formula  symmetry  case  functional  remark  result  measured
orthorhombic Nb₂Pd₃S₈  Pbam  -  r²SCAN  -  calculated lowest direct bandgap 0.96 eV  -
orthorhombic TaMo₂TcS₈  Cmcm  -  HSE06+D3  -  calculated lowest direct bandgap 1.55 eV; calculated band-gap energy (incl. SOC) 0.96 eV; crystal density 5.97 g/cm^3; E_hull (compound itself excluded from the hull) 4 meV/atom  -
monoclinic LiNb₂O₅  Cc  -  HSE  -  calculated lowest direct bandgap 0.99 eV  -
orthorhombic Na₂ReN₃  Cmc2₁  -  HSE  -  calculated lowest direct bandgap 2.84 eV; calculated band-gap energy (incl. SOC) 2.56 eV; calculated direct band gap with SOC 2.72 eV  -
orthorhombic WO(PO₄)  Fddd  -  HSE  -  calculated lowest direct bandgap 0.91 eV  -
monoclinic Tl₃VBr₇  C2  -  HSE  -  calculated lowest direct bandgap 0.71 eV  -
tetragonal Li₂AgPO₄  I4̄2m  -  HSE  -  calculated lowest direct bandgap 5.15 eV; calculated band-gap energy (incl. SOC) 3.89 eV  -
orthorhombic AgTeO₂(NO₃)  Pbcn  -  HSE  -  calculated lowest direct bandgap 3.61 eV; calculated band-gap energy (incl. SOC) 3.54 eV; calculated direct band gap with SOC 3.54 eV  -
monoclinic Ca₂Mn₃O₈  C2/m  -  HSE  -  calculated lowest direct bandgap 3.61 eV; crystal density 4.17 g/cm^3; E_hull (compound itself excluded from the hull) -73 meV/atom  -
monoclinic C₁₃H₁₇ClN₄O₄  P2₁  -  r2SCAN+rVV10  -  calculated lowest direct bandgap 3.73 eV  -
BeTe  F-43m  on the r2SCAN structure  G₀W₀@PBE  -  calculated lowest direct bandgap 4.88 eV  smallest direct gap 4.1 eV (298 K)
monoclinic CaNiSi₂O₆  C2/c  -  HSE  -  calculated lowest direct bandgap 6.04 eV  -
PrPoCl  P4/nmm  -  HSE  4f levels left out  calculated lowest direct bandgap 0.75 eV  -
tetragonal Bi₂CdO₂Se₂  P4₂/nmc  -  HSE  -  calculated lowest direct bandgap 2.15 eV  -
trigonal CsNaNiH₆  P312  -  HSE  -  calculated lowest direct bandgap 5.10 eV; calculated band-gap energy (incl. SOC) 4.71 eV  -
tetragonal ordered CdTe₀.₅Se₀.₅  I4̄2d  -  HSE  -  calculated lowest direct bandgap 1.47 eV  -
tetragonal NaGaS₂  I4̄2d  -  HSE  -  calculated lowest direct bandgap 3.80 eV; calculated band-gap energy (incl. SOC) 3.79 eV  -
tetragonal ordered ZnSn₀.₅Ge₀.₅P₂  I4̄  -  HSE  -  calculated lowest direct bandgap 1.99 eV; crystal density 4.32 g/cm^3; E_hull (compound itself excluded from the hull) 7 meV/atom  -
rhombohedral ordered Sr₂NI₀.₅Br₀.₅  R3̄m  -  HSE  -  calculated lowest direct bandgap 2.88 eV  -
monoclinic C₁₄H₈N₆O₂  P2₁/c  -  HSE  -  calculated lowest direct bandgap 2.61 eV; calculated band-gap energy (incl. SOC) 2.49 eV  -
monoclinic BaV₄O₁₀  C2/m  -  r²SCAN  -  calculated lowest direct bandgap 0.78 eV  -
monoclinic CaZn(SO₄)₂  C2/m  -  r²SCAN  -  calculated lowest direct bandgap 5.95 eV  -
orthorhombic KCuHfSeS₂  Cmcm  -  HSE  -  calculated lowest direct bandgap 1.34 eV; calculated band-gap energy (incl. SOC) 1.30 eV; calculated direct band gap with SOC 1.32 eV  -
Rb2SrPuBr8  P2/m  -  HSE  -  calculated lowest direct bandgap 1.62 eV  -
orthorhombic Cs₂LiAs  Cmcm  -  HSE  -  calculated lowest direct bandgap 1.54 eV; calculated band-gap energy (incl. SOC) 1.54 eV  -
monoclinic CsTi₂(PO₃F)₂(PO₄)F₂  P2/c  -  r²SCAN  -  calculated lowest direct bandgap 3.36 eV  -
Cs2Sb  Pnma  -  RPBE  it relaxed far from the starting structure  calculated lowest direct bandgap 0.13 eV  -
orthorhombic LiSr₂IrO₆  Cmc2₁  -  HSE  -  calculated lowest direct bandgap 0.51 eV  -
rhombohedral SnSb₂Te₄  R3̄m  -  GW (G₀W₀@r2SCAN)  -  calculated lowest direct bandgap 0.48 eV; quasiparticle residue at the top of the valence band 0.76; quasi-particle pole strength at the conduction band bottom 0.77  -
triclinic NiReF₆  P1̄  -  HSE  -  calculated lowest direct bandgap 4.04 eV  -
orthorhombic Cs₂Co₂Mo₃O₁₂  P2₁2₁2₁  -  HSE  -  calculated lowest direct bandgap 3.98 eV  -
tetragonal CuBe₂GaSe₄  I4̄  -  HSE  -  calculated lowest direct bandgap 2.49 eV  -